Calculations on tetragonal BaAu₂GaGe [I4̄m2, No. 119] (-2.25% (110) biaxial strain) with rev-vdW-DF2 yield a calculated band gap Eg of 0.00 eV.
Calculations on rhombohedral LiSc₂PaSe₆ [R3, No. 146] with r²SCAN+rVV10 yield a ⟨q_Bader⟩(Li) of 0.90 e, a ⟨q_Bader⟩(Sc) of 1.81 e, a ⟨q_Bader⟩(Pa) of 2.18 e and a ⟨q_Bader⟩(Se) of -1.12 e.
With DFT-r2SCAN, we obtain for trigonal KNaPdF₆ [P312, No. 149] an energy above the convex hull of 20 meV per atom, an atomization energy per atom of 3.53 eV atom⁻¹ and a mass per unit volume of 3.11 g/cm^3.
Calculations on trigonal BaMgPH [P3m1, No. 156] with AM05 yield a calculated band gap Eg of 1.75 eV.
With DFT-HSE06, we obtain for HoSbBr6 [C2] (remark: 4f levels left out) a calculated minimum direct band gap of 3.85 eV, a calculated electronic band gap Eg with SOC included of 3.53 eV and a calculated lowest direct energy gap with spin–orbit effects of 3.59 eV.
Calculations on P63/m Si3N4(0001) on P-3m1 CaI2(0001) with r²SCAN+rVV10 yield an interfacial work of separation of 0.46 J/m^2, a shortest interfacial contact distance of 2.89 Å and a dipole potential step across the interface of 1.78 eV.
Calculations on trigonal SrYPuO₆ [P3̄1c, No. 163] with r²SCAN+U yield a Sr-site Vzz of 1.18 ×10²¹ V/m², a η of the EFG at Sr of 0.00, a Sr quadrupolar coupling constant CQ (absolute value) of 8.72 MHz, a highest zero-field quadrupole resonance frequency of the Sr nuclei of 1.45 MHz, an Y-site Vzz of 8.53 ×10²¹ V/m² and a η of the EFG at Y of 0.00.
Calculations on a gallium dopant on an aluminum site (Ga(Al)) (site 8 of 15) in orthorhombic Co₄Al₁₃ [Pnnm, No. 58] (1 of 78 replaced) with DFT-r2SCAN yield a mean density of states in a window of roughly ±0.4 eV centred on EF of 0.293 states/eV per atom.
With DFT-PBEsol, we obtain for CuMnAs [P4/nmm] (-3% biaxial strain in the (001) plane) (remark: not the ground state) a frequency of the lowest Γ-point optical mode (negative values denote imaginary frequencies) of 81.61 1/cm.
With PET-MAD-S 1.6+D3(BJ) (machine-learned potential), we obtain for a sheet of monoclinic Sn₄PtS₈Se₂ [Cm, No. 8] (2-layer slab) a cleavage energy of 0.33 J/m^2.
Calculations on B1 SrS with GW (G₀W₀@r²SCAN) yield a calculated band gap Eg of 4.38 eV. In experiments on it, the band gap is 4.3 eV (face-centred cubic).
With AM05, we obtain for tetragonal SrLaCu₂Ge₁₂ [I4/mmm, No. 139] a mean density of states in a window of roughly ±0.4 eV centred on EF of 0.409 states/eV per atom.